First-principles data

crystal; space group; theory; remark; result
orthorhombic TiIrRhAl; No. 44; r²SCAN; -; "cell volume V 113.0 Å³; number of atoms in the cell 8"
W7Sb4Se14; P-3; r2SCAN+D4; -; "cell volume V 1222 Å³; number of formula units Z 2; volume per atom 24.43 Å³"
orthorhombic MgAg2SiSe4; No. 31; GGA-PBEsol; -; "cell volume V 391.0 Å³; number of formula units Z 2"
orthorhombic Tl4SeS3; No. 42; rev-vdW-DF2; -; "cell volume V 876.8 Å³; number of formula units Z 4"
cubic FeCo2Ga; No. 225; LDA; -; "cell volume V 173.0 Å³; number of atoms in the cell 16"
CaF2-type nickel disilicide; -; GGA-PBEsol; -; cell volume V (12 atoms) 156.5 Å³
hexagonal BaIr; No. 194; GGA-PBEsol; -; "cell volume V 116.4 Å³; number of formula units Z 2"
rhombohedral Tl3Sc3TiSe8; No. 166; r2SCAN+rVV10; -; cell volume V (hexagonal axes, 45 atoms) 1186 Å³
monoclinic CuGaTeSe; No. 9; r2SCAN+rVV10; -; "cell volume V 385.8 Å³; number of atoms in the cell 16"
tetragonal Na2La2Sn3O10; No. 139; r²SCAN; -; "cell volume V (34 atoms) 476.6 Å³; volume per atom 14.02 Å³"
Be2B2O5; P21; r²SCAN; -; "cell volume V 127.8 Å³; number of formula units Z 2"
Pr2LuBi3; P-3m1; r2SCAN+rVV10; -; "cell volume V 196.9 Å³; number of formula units Z 1"
hexagonal K3Ag3Bi2; No. 187; PET-OMat-S (machine-learned potential); -; "cell volume V (Z = 1) 264.8 Å³; volume per atom 33.10 Å³"
body-centered tetragonal zinc oxide; -; PBE+D3(BJ); -; cell volume V (Z = 4) 101.6 Å³
rhombohedral CoMnSSe; No. 160; PET-OMat-S (machine-learned potential); doubtful; "cell volume V (hexagonal axes, 24 atoms) 380.3 Å³; volume per atom 15.85 Å³"
rhombohedral K2Na2LiIn5O10; No. 166; r²SCAN; -; "cell volume V (hexagonal axes) 774.0 Å³; number of formula units Z 3; volume per atom 12.90 Å³"
monoclinic CsK2Ac3Te6; No. 12; r²SCAN; -; cell volume V (24 atoms) 1050 Å³
trigonal HfTiC; No. 156; r²SCAN; -; "cell volume V 44.73 Å³; number of atoms in the cell 3"
cubic PaFeGe; No. 216; r²SCAN; -; "cell volume V 229.7 Å³; number of atoms in the cell 12"
tetragonal Cd2SnPbAs4; No. 121; LDA; -; cell volume V (16 atoms) 443.6 Å³
MgCdCl4; P2/c; LDA; -; "cell volume V 266.6 Å³; number of formula units Z 2"
tetragonal Ta3NbMo2; No. 123; PET-OMAD-S (machine-learned potential); -; "cell volume V 100.5 Å³; number of formula units Z 1"
monoclinic bismuth tantalate; No. 15; r2SCAN+rVV10; -; "cell volume V 328.8 Å³; number of formula units Z 4; volume per atom 13.70 Å³"
tetragonal HfWO5; No. 107; PW91; -; "cell volume V 274.3 Å³; number of atoms in the cell 14"